{"formula": "ScMgAl2", "sg": "P4/mmm", "xc": "r²SCAN", "real part of the dielectric function at 633 nm": -2.3, "ε2 at 633 nm": 28}
{"formula": "NiPdPt2", "sg": "P4/mmm", "xc": "r²SCAN", "magnetization [T]": 0.35, "electron spin polarisation at εF [%]": -39}